DFT results

DFT-r2SCAN run on intermetallic Ru2Al3 (space group #139) finished: formation enthalpy = -0.77 eV per atom
r2SCAN shifted to the HSE06 gap + spin-orbit coupling run on bismuth aluminum vanadium oxide (BiAlV2O8) (space group #164) finished: n(E ⊥ c) at 589 nm = 2.20, refractive index along the c axis at 589 nm = 2.27
DFT-r2SCAN run on wurtzite zinc(II) selenide (space group #186) finished: powder SHG coefficient = 12.0 pm/V, maximum SHG coefficient d for parallel pump and harmonic polarizations = 24.8 pm/V, Miller δ = 0.081 pm/V
r2SCAN+rVV10 run on BaZnGeSe4(110) (space group #40), top layer 2 Se, then BaZnGe finished: directionally averaged tensile surface stress = 0.5 N/m
HSE06 + spin-orbit coupling run on barium strontium silicide (Ba3SrSi2) (space group #26), electrons as charge carriers finished: thermoelectric power at 900 K and a carrier density of 1e+18 cm⁻³ = -224 μV/K, thermoelectric power at 900 K and a carrier density of 1e+19 cm⁻³ = -356 μV/K, thermoelectric power at 900 K and a carrier density of 1e+20 cm⁻³ = -214 μV/K, thermoelectric power at 900 K and a carrier density of 1e+21 cm⁻³ = -99 μV/K
DFT-r2SCAN run on intermetallic ZrRuIn5 (space group #123) finished: lightness (L*) = 75, a* = 0.00, CIE 1976 b* coordinate = -2, CIELAB chroma = 2
DFT-r2SCAN run on CsK3CdAsP (space group #160) finished: formation enthalpy = -0.50 eV per atom
DFT-r2SCAN run on ZrRh4Zn3 (space group R-3m) finished: average interband contribution to Im(ε) in the 800–2500 nm range = 28
DFT-HSE06 run on amorphous Al2O3, H on O's site, mean over sites, Fermi level at the valence band's top, against H2 molecules and O2 molecules (remark: this method failed its lab check; a learned potential made the glass) finished: defect formation energy (q = +1) = 1.54 eV, defect formation energy (q = 0) = 6.81 eV, defect formation energy (q = -1) = 11.19 eV
DFT-HSE06 run on potassium sodium bismuth oxide (K2NaBiO4) (space group #82) finished: theoretical band gap = 3.21 eV
DFT-r2SCAN run on intermetallic VGaAl (space group #139) finished: imaginary dielectric function ε2 (interband only) at 0.5 eV = 41, imaginary dielectric function ε2 (interband only) at 0.75 eV = 34, imaginary dielectric function ε2 (interband only) at 1 eV = 30, imaginary dielectric function ε2 (interband only) at 1.25 eV = 24, imaginary dielectric function ε2 (interband only) at 1.5 eV = 19, imaginary dielectric function ε2 (interband only) at 2 eV = 19
r2SCAN+U run on cesium indium neptunium fluoride (CsInNpF6) (space group #149) finished: minimum Np–F interatomic distance = 2.18 angstrom, minimum In–F interatomic distance = 2.73 angstrom, minimum Cs–F interatomic distance = 3.03 angstrom